DFT results

Task: estimate the r²SCAN result for Au1 Be4 Cu1 (space group No. 216).
Answer: reflectivity at 450 nm 36 %, reflectivity at 550 nm 44 %, reflectivity at 633 nm 50 % and reflectivity at 650 nm 51 %

Task: estimate the r²SCAN result for Hf2CuAl (space group P4/mmm).
Answer: reflectivity at 450 nm 51 %, reflectivity at 550 nm 55 %, reflectivity at 633 nm 61 % and reflectivity at 650 nm 60 %

Q: What does r²SCAN give for Al4 Cu5 Zn1 (space group No. 123)?
A: The reflectivity at 450 nm is 73 %, the reflectivity at 550 nm is 74 %, the reflectivity at 633 nm is 71 % and the reflectivity at 650 nm is 71 %.

Task: estimate the r²SCAN result for Ni1 Rh1 Sn4 Sr2 (space group No. 38).
Answer: reflectivity at 450 nm 45 %, reflectivity at 550 nm 41 %, reflectivity at 633 nm 42 % and reflectivity at 650 nm 42 %